Computed values

Calculations on La4CNF2 (space group P2/m) with r2SCAN yield a volume of the unit cell (8 atoms) of 151.5 Å³ and a volume per atom of 18.94 Å³.